Calculated properties

K₂(NH₃)H₂ (space group Amm2) was studied in PBE, where its crystallographic density D_x equals 1.19 g cm⁻³ and its cohesive energy of the solid equals 2.53 eV atom⁻¹.

Within r2SCAN+rVV10, ordered YOBr₀.₅Cl₀.₅ (space group P4mm) is found to have a crystallographic density D_x of 4.89 g cm⁻³, a decomposition energy (negative if stable) of 11 meV per atom and a cohesive energy of the solid of 6.24 eV atom⁻¹.

Rh₈Cu₃Sn₆ (space group C2/m) (spin-restricted) was studied in r2SCAN, where its crystallographic density D_x equals 10.49 g cm⁻³, its cohesive energy of the solid equals 4.72 eV atom⁻¹ and its density of states at the Fermi energy equals 0.328 per eV per atom.

tellurium dioxide (space group P2₁2₁2₁) (spin-restricted) was studied in r2SCAN+rVV10, where its crystallographic density D_x equals 5.84 g cm⁻³ and its cohesive energy of the solid equals 3.85 eV atom⁻¹. Experiment gives TeO2 (P41212) a density of 5.9 g/cm³ and a cohesive energy of 3.57 eV per atom (heats of formation).